Compound & Space group & Theory & Result \\
\hline
NaPd2S3 & P-3m1 & r²SCAN & V_zz at the Na nucleus -0.50 ×10²¹ V/m²; Na quadrupolar asymmetry parameter η_Q 0.00; size of the Na NMR quadrupolar coupling C_Q 1.27 MHz; highest NQR transition frequency for Na 0.633 MHz; V_zz at the S nucleus -4.71 ×10²¹ V/m²; S quadrupolar asymmetry parameter η_Q 0.65 \\
BeCl4Sn & Pmn21 & r2SCAN+rVV10 & V_zz at the Be nucleus 0.129 ×10²¹ V/m²; Be quadrupolar asymmetry parameter η_Q 0.43; size of the Be NMR quadrupolar coupling C_Q 0.164 MHz; highest NQR transition frequency for Be 0.085 MHz; V_zz at the Sn nucleus 8.52 ×10²¹ V/m²; Sn quadrupolar asymmetry parameter η_Q 0.37 \\
CaPdSn4 & P21/m & r²SCAN & V_zz at the Ca nucleus -0.72 ×10²¹ V/m²; Ca quadrupolar asymmetry parameter η_Q 0.74; size of the Ca NMR quadrupolar coupling C_Q 0.713 MHz; highest NQR transition frequency for Ca 0.144 MHz; V_zz at the Pd nucleus 1.04 ×10²¹ V/m²; Pd quadrupolar asymmetry parameter η_Q 0.27 \\
AuTc2Zr3 & P4/mmm & r²SCAN & V_zz at the Tc nucleus 4.78 ×10²¹ V/m²; Tc quadrupolar asymmetry parameter η_Q 0.00; size of the Tc NMR quadrupolar coupling C_Q 14.9 MHz; highest NQR transition frequency for Tc 2.49 MHz \\
Fe2Pt & Immm & r²SCAN & V_zz at the Fe nucleus -0.85 ×10²¹ V/m²; Fe quadrupolar asymmetry parameter η_Q 0.21 \\
BCsNa2S3 & Pmmn & r2SCAN+rVV10 & V_zz at the Cs nucleus -9.96 ×10²¹ V/m²; Cs quadrupolar asymmetry parameter η_Q 0.23; size of the Cs NMR quadrupolar coupling C_Q 0.826 MHz; highest NQR transition frequency for Cs 0.176 MHz; V_zz at the Na nucleus 0.69 ×10²¹ V/m²; Na quadrupolar asymmetry parameter η_Q 0.03 \\
Ag3Cl6Lu & R-3 & r2SCAN+rVV10 & V_zz at the Lu nucleus -0.27 ×10²¹ V/m²; Lu quadrupolar asymmetry parameter η_Q 0.00; size of the Lu NMR quadrupolar coupling C_Q 22.8 MHz; highest NQR transition frequency for Lu 4.89 MHz; V_zz at the Cl nucleus 4.46 ×10²¹ V/m²; Cl quadrupolar asymmetry parameter η_Q 0.96 \\
Al3RuSi2Y3 & P-62m & r²SCAN & V_zz at the Al nucleus -3.38 ×10²¹ V/m²; Al quadrupolar asymmetry parameter η_Q 0.38; size of the Al NMR quadrupolar coupling C_Q 12.0 MHz; highest NQR transition frequency for Al 3.50 MHz; V_zz at the Si nucleus -2.93 ×10²¹ V/m²; Si quadrupolar asymmetry parameter η_Q 0.00 \\